Calculated properties

Na2LiBO3 (C2) / DFT (r2SCAN) / distance to the next valence band: 0.04 eV
Ba6CeO8 (Fm-3m) / DFT (r2SCAN) / distance to the next valence band: 0.00 eV
C₁₄H₁₀O₅ (#2) / r2SCAN+rVV10 / distance to the next valence band: 0.04 eV
C₁₄H₁₁NO₃ (#4) / r2SCAN+rVV10 / distance to the next valence band: 0.00 eV
Ba₂CaS₄Sr (#10) / r2SCAN+rVV10 / distance to the next valence band: 0.00 eV
C₈H₈O₃ (#9) / r2SCAN+rVV10 / distance to the next valence band: 0.00 eV
Cu₂PRb₄Sb (#38) / r2SCAN+rVV10 / distance to the next valence band: 0.15 eV
AsAuS₄ (#2) / r2SCAN+rVV10 / distance to the next valence band: 0.44 eV
Cl₃HgTl (#62) / r2SCAN+rVV10 / distance to the next valence band: 0.00 eV
HO₃P (#14) / r2SCAN+rVV10 / distance to the next valence band: 0.00 eV
Ba₃Sn₂ (#96) / DFT (r2SCAN) / distance to the next valence band: 0.00 eV
As₂Cs₃K₂Rb (#156) / r2SCAN+rVV10 / distance to the next valence band: 0.07 eV
AgAsIn₂S₂ (#119) / r2SCAN+rVV10 / distance to the next valence band: 0.00 eV
O₈SnSr₆ (#225) / DFT (r2SCAN) / distance to the next valence band: 0.00 eV
OsPS (#14) / DFT (r2SCAN) / distance to the next valence band: 0.00 eV
F₂HgINa (#11) / r2SCAN+rVV10 / distance to the next valence band: 0.08 eV